crystal  space group  system  method  result
orthorhombic lanthanum titanium trioxide  Pnma, No. 62  neutral V_O center, site 4c at 0.49 0.25 0.58, O-rich  r²SCAN+U  net magnetic moment change Δμ 0.0 μ_B
rock-salt tantalum(IV) carbide  -  Ta 4f level, reference: tantalum, in space group 229  DFT-r2SCAN  binding energy relative to the Fermi level 23.53 eV; chemical shift of the core level 1.93 eV; core-level shift in the initial-state approximation 1.86 eV; final-state contribution to the CLS 0.07 eV
trigonal Rb3Np(PO4)2  P-3m1, No. 164  -  r²SCAN+U  formation energy from the elements -2.75 eV/atom
tetragonal AgInSiSe4  I-4, No. 82  -  DFT-PBEsol  compression modulus 35 GPa